Computed values

With GGA-PBE, we obtain for a 2D form of WSSe in P-3m1 (layer count 1) (remark: doubtful: it includes the strain energy of another functional's geometry) a cleaving energy of -0.13 J/m².